crystal; symmetry; system; method; phonon frequency at 50% of cumulative κ_lat (grain size 100 nm) [cm-1]; phonon frequency at 90% of cumulative κ_lat (grain size 100 nm) [cm-1]
ZrScCuSe4; #74; for T = 300 K; DFT-r2SCAN; 46; 141